Calculated properties

| Crystal | Symmetry | System | Method | Result |
|---|---|---|---|---|
| TiFeCoGe | F-43m | - | r²SCAN | electrons per atom (filled shells, Ge 4s) 1.4; band centre from the Fermi level (filled shells, Ge 4s) -10.30 eV; electrons per atom (filled shells, Ge 4p) 3.3; band centre from the Fermi level (filled shells, Ge 4p) -4.59 eV |
| Sr2Ag4Zn5 | Fmmm | - | r²SCAN | unscreened plasma energy of free electrons 5.15 eV; least unscreened plasma energy over polarisations 4.68 eV; lowest plasmon 8.78 eV; plasmonic quality −ε1/ε2 at 633 nm 0.77; sunlight absorbed by an opaque piece 28 %; daylight through a 10 nm film 34 % |
| Be2Si2P3Sb | C2 | - | r²SCAN | volume 18 Å³ per atom |
| Pd14Te | P-1 | - | r²SCAN | magnetisation 0.16 T; spin polarisation at Fermi level -57 % |
| RbNpI4 | P-1 | - | r²SCAN+rVV10 | net moment 0.7 μB per atom |
| Y2Cu2O2TeSe | P4mm | - | r²SCAN | electron density of states mass 0.36 m_e; effective density of conduction states at 300 K 5.5e+18 per cm³; distance to the next conduction band 1.02 eV; hole mass 0.61 m_e; hole density of states mass 3.5 m_e; effective density of valence states at 300 K 1.7e+20 per cm³ |
| zincblende GeSi | - | Si-on-Ge antisite defect, in the growth that favours it most | r²SCAN with HSE06 band edges | formation energy with Fermi level in mid gap -0.01 eV |
| NaB15 | Imma | - | PBE0 | calculated least direct gap 1.23 eV |
| Pb4MgSe2Te3 | R3m | - | PBEsol | energy of formation -0.5 eV per atom |
| Pt8Ni | I4/mmm | (100) surface, 4.1 Å film | PBEsol+DMFT | largest lasting moment of a d shell in the paramagnet 0.640 μB; largest instantaneous moment of a d shell 1.060 μB |
| Ti2Cu2Zn | I4/mmm | - | r²SCAN | width of hyperbolic range 0.00 eV; mean interband ε2 from 800 to 2500 nm 33 |
| In2Te2S | Imm2 | - | r²SCAN+rVV10 | mean phonon frequency (In) 116 cm-1; mean phonon frequency (Te) 104 cm-1; mean phonon frequency (S) 211 cm-1 |